Crystal; Symmetry; Case; Method; Result
Cmcm HfSi2(010) on Pna21 CdP2(100); -; -; r2SCAN+rVV10; minimum interfacial distance 2.73 Å
Gd3NbO7; P-1; (102) surface, ending in O over O and O; DFT-r2SCAN; theoretical E_gap at the surface 2.81 eV